- LiLaPu2N4 in Cmcm, orthorhombic: r2SCAN atomic volume 14.2 A^3/atom